Calculated properties

PET-MAD-S 1.6 (machine-learned potential) gives ordered Hf₀.₅Ti₀.₅Au (P4mm, tetragonal) (under biaxial strain of -1.5% in the (001) plane) an atomic volume of 18 Å³/atom.